DFT (PBEsol) run on Ti3MoSi2 (Fmm2) finished: unit-cell volume = 354.7 Å³, number of atoms in the cell = 24
PBE0 run on CaAl2O4 (P21/m) finished: unit-cell volume = 144.3 Å³, number of formula units Z = 2
r2SCAN+rVV10 run on LaNiC2 (Amm2) finished: unit-cell volume = 110.2 Å³, number of formula units Z = 2
r2SCAN+D3(BJ) run on Sn₂Ti₂ZrSe₁₀ (C2/m, monoclinic) finished: unit-cell volume = 738.4 Å³, number of atoms in the cell = 30
DFT (PBE) run on Pb₂AuCr₂ (I4₁/amd, tetragonal) finished: unit-cell volume (20 atoms) = 465.0 Å³, volume per atom = 23.25 Å³
r2SCANh run on CaHfB₆H₂₄ (Fm3̄, cubic) finished: unit-cell volume (Z = 4) = 1265 Å³
hybrid DFT (HSE06) run on In₃CuRh₂ (Cmmm, orthorhombic) finished: unit-cell volume = 199.4 Å³, number of formula units Z = 2, volume per atom = 16.61 Å³
DFT (PBEsol) run on stannite MnCu₂GeSe₄ finished: unit-cell volume = 345.5 Å³, number of atoms in the cell = 16, volume per atom = 21.59 Å³
DFT (r2SCAN) run on TiSi₆C₇ (R3m, rhombohedral) finished: unit-cell volume (hexagonal axes, 42 atoms) = 449.9 Å³
DFT (r2SCAN) run on ZnCuRbS₂ (I4̄m2, tetragonal) finished: unit-cell volume (Z = 2) = 210.0 Å³, volume per atom = 21.00 Å³
r2SCAN+rVV10 run on CdDyCsS₃ (Cmcm, orthorhombic) finished: unit-cell volume = 673.2 Å³, number of formula units Z = 4
SevenNet-0 (machine-learned potential) run on MoTiGe₂Si₂ (F222, orthorhombic) finished: unit-cell volume = 359.0 Å³, number of atoms in the cell = 24
r2SCAN+D3(BJ) run on CdCaSi (P4/nmm, tetragonal) finished: unit-cell volume (Z = 2) = 136.5 Å³
DFT (PBEsol) run on RhNb₅Ta₆ (Immm, orthorhombic) finished: unit-cell volume (Z = 2) = 411.8 Å³
DFT (PBEsol) run on Pb₂RbO₆I (Fm3̄m, cubic) finished: unit-cell volume (Z = 4) = 643.6 Å³
DFT (PBEsol) run on Sn₂CuCoAu₄ (I4mm, tetragonal) finished: unit-cell volume (16 atoms) = 270.5 Å³, volume per atom = 16.90 Å³